trigonal Gd2O2Se (P-3m1) by DFT (r2SCAN) -> unit cell volume (Z = 1) 90.20 Å³